Simulation summary

[r2SCAN+U] β-FeBiO3: volume of the conventional unit cell = 240.4 Å³, number of formula units Z = 4